Q: What does r²SCAN give for trigonal Rb$_2$Ge$_4$O$_7$ (#164)?
A: The electron effective mass is 0.84 m_e.

Task: estimate the HSE06+SOC result for holes in Y4Ti3O12 (P-1).
Answer: Seebeck coefficient (1e+18 cm⁻³ doping, 300 K) 667 μV K⁻¹, Seebeck coefficient (1e+19 cm⁻³ doping, 300 K) 468 μV K⁻¹, Seebeck coefficient (1e+20 cm⁻³ doping, 300 K) 271 μV K⁻¹ and Seebeck coefficient (1e+21 cm⁻³ doping, 300 K) 85 μV K⁻¹

Q: What does r²SCAN give for La2Pt6ZnP (Pmmn)?
A: The occupation n_3d per Zn atom is 9.9, the band center ε_3d − E$_F$ of occupied Zn states is -7.42 eV, the occupation n_3p per P atom is 3.5 and the band center ε_3p − E$_F$ of occupied P states is -5.54 eV.

Q: What does HSE06 give for Pb2CdS2Se (I4/mmm)?
A: The ΔH$_f$ is -0.6 eV atom⁻¹.

Task: estimate the PBEsol result for rhombohedral Nb$_2$Ti$_2$C$_3$ (niobium titanium carbide) (#160).
Answer: DOS near E$_F$ (about ±0.2 eV) 0.479 states/eV per atom

Task: estimate the r²SCAN result for tetragonal Mg$_2$HgCdS$_4$ (magnesium mercury cadmium sulfide) (#121).
Answer: net magnetic moment μ 0.0 Bohr magnetons per atom

Task: estimate the r²SCAN result for the (11-1) surface plane of monoclinic Cu$_2$NiSnO$_4$ (copper nickel tin oxide) (#10).
Answer: surface energy γ 0.8 J/m^2

Q: What does r²SCAN give for orthorhombic MgZnGa$_2$Al$_2$O$_8$ (#44) ((001) in-plane biaxial strain of -1%)?
A: The median optical excitation energy is 12.03 eV, the strain energy is 1.734 meV per atom and the average in-plane stress (tensile positive) is -2.688 GPa.

Q: What does HSE06 give for orthorhombic Sc$_3$PSe$_2$ (#71)?
A: The calculated bandgap is 0.0 eV.

Q: What does HSE06 give for a neutral missing Ga atom (9-fold site) in hexagonal Sr-Pt-Ga compound SrPt$_6$Ga$_4$ (#187) (pure-element reservoirs, 33-atom supercell) (remark: doubtful: it includes the strain energy of another functional's geometry)?
A: The defect formation energy is 2.1 eV.

When Cu2(OH)3Cl (P21/m) is measured, the density is 3.6 g/cm³ (botallackite, approximate).
Q: What does r²SCAN+rVV10 give for monoclinic Cu$_2$(OH)$_3$Cl (#11)?
A: The E$_{hull}$ is 6 meV per atom, the cohesion energy is 3.74 eV atom⁻¹ and the theoretical density is 3.69 g/cm³.

Task: estimate the r²SCAN result for monoclinic LiCuZrSe$_3$ (lithium copper zirconium selenide) (#11).
Answer: mean atomic volume 21 Å3/atom